First-principles data

1. GaAs(111)A [F-43m]/BaMg2Sb2(0001) [P-3m1] junction, lattice match 2: r2SCAN+rVV10 work of separation 0.902 J/m², shortest interfacial contact distance 2.73 Å, interface dipole (ID) 0.647 eV
2. P2/c ScNbO4(110) on R-3 BaSnF6(01-12): r2SCAN+rVV10 work of separation 1.26 J/m², shortest interfacial contact distance 2.00 Å, interface dipole (ID) 0.0995 eV
3. Bi(0001) [R-3m]/Al4CO4(110) [Cmc21] junction: r2SCAN+rVV10 (remark: this method failed a lab check: work of separation) work of separation 0.284 J/m²
4. P-6m2 LiPd(0001) on P-3m1 Sb2Te(0001): r2SCAN+rVV10 work of separation 1.55 J/m², shortest interfacial contact distance 2.54 Å, contact potential difference Φ(LiPd) − Φ(Sb2Te) 0.945 eV
5. F-43m AlP(110) on Pnma SrTa2O6(001): r2SCAN+rVV10 work of separation 0.81 J/m², shortest interfacial contact distance 1.83 Å, interface dipole (ID) 1.48 eV
6. NiSb2(010) [Pnnm]/Cu2ZnSnS4(001) [I-4] junction: r2SCAN+rVV10 (remark: this method failed a lab check: work of separation) work of separation 0.92 J/m²
7. WC(11-20) [P-6m2]/Mo2C(010) [Pbcn] junction: r2SCAN+rVV10 work of separation 5.51 J/m², shortest interfacial contact distance 2.02 Å, contact potential difference Φ(WC) − Φ(Mo2C) 0.441 eV
8. Pd(111) deposited on Sr-terminated SrHfO3(101): r2SCAN+rVV10 (remark: this method failed a lab check: a work of adhesion's change between two substrates) work of separation 1.14 J/m², min(W_sep, 2γ_metal) 1.14 J/m², equilibrium wetting angle θeq 113 deg
9. C(0001) [P63/mmc]/Cu2GeSe3(010) [Cc] junction: r2SCAN+rVV10 (remark: this method failed a lab check: work of separation) work of separation 0.24 J/m²
10. Ag(100) [Fm-3m]/K2PtS2(011) [Immm] junction: r2SCAN+rVV10 (remark: this method failed a lab check: work of separation) work of separation 0.607 J/m²
11. SrTiN2(001) [P4/nmm]/CuInS2(110) [I-42d] junction: r2SCAN+rVV10 work of separation 0.925 J/m², shortest interfacial contact distance 1.90 Å, interface dipole (ID) -2.23 eV
12. TiNiSn(110) [F-43m]/ZrCoBi(110) [F-43m] junction: r2SCAN+rVV10 work of separation 3.98 J/m², shortest interfacial contact distance 2.45 Å, interface dipole (ID) 0.619 eV
13. MoTe2(0001) [P63/mmc]/SnO2(100) [P42/mnm] junction: r2SCAN+rVV10 work of separation 0.42 J/m², shortest interfacial contact distance 3.06 Å, interface dipole (ID) -1.17 eV
14. AlInN2(100) [Pmc21] [wurtzite (11-20)]/AgCl(100) [Fm-3m] junction: r2SCAN+rVV10 work of separation 1.54 J/m², shortest interfacial contact distance 2.17 Å, interface dipole (ID) -1.27 eV
15. Pmmn Cu3Ge(100) on Pmc21 AlInN2(110) [wurtzite (10-10)]: r2SCAN+rVV10 (remark: this method failed a lab check: work of separation) work of separation 1.71 J/m²
16. two-layer Sr2CoO2Br2: r2SCAN+rVV10 work of separation 0.347 J/m², tangential stiffness 42.7 GPa/nm, interlayer distance between facing atomic planes 2.41 Å
17. Pm-3m PdCu3(111) on P-31c Ti6O(0001): r2SCAN+rVV10 work of separation 4.33 J/m², shortest interfacial contact distance 2.46 Å, contact potential difference Φ(PdCu3) − Φ(Ti6O) 0.30 eV
18. YTaO4(001) [P2/c]/Y2MoO6(010) [C2/c] junction, lattice match 2: r2SCAN+rVV10 work of separation 2.48 J/m², shortest interfacial contact distance 2.20 Å, interface dipole (ID) 0.408 eV
19. NbO(100) [Pm-3m]/Ta2C(01-11) [P-3m1] junction: r2SCAN+rVV10 work of separation 4.35 J/m², shortest interfacial contact distance 2.20 Å, contact potential difference Φ(NbO) − Φ(Ta2C) -1.56 eV
20. MgO(100) [Fm-3m]/Cu2MgSiS4(010) [Pmn21] junction: r2SCAN+rVV10 work of separation 0.351 J/m², shortest interfacial contact distance 2.80 Å, interface dipole (ID) -0.161 eV
21. I4/mmm Na2HgO2(001) on I-42d CuBSe2(103): r2SCAN+rVV10 work of separation 0.47 J/m², shortest interfacial contact distance 1.91 Å, interface dipole (ID) -1.76 eV
22. BN(0001) [P63/mmc]/SrMg2N2(0001) [P-3m1] junction, lattice match 2: r2SCAN+rVV10 work of separation 0.865 J/m², shortest interfacial contact distance 1.57 Å, interface dipole (ID) 0.795 eV
23. BaO(100) [Fm-3m]/WSe2(0001) [P63/mmc] junction: r2SCAN+rVV10 work of separation 0.41 J/m², shortest interfacial contact distance 3.55 Å, interface dipole (ID) -0.72 eV
24. Pnma MoO3(100) on P-4m2 CdZnTe2(100) [zincblende (110)]: r2SCAN+rVV10 work of separation 0.19 J/m², shortest interfacial contact distance 3.06 Å, interface dipole (ID) 1.12 eV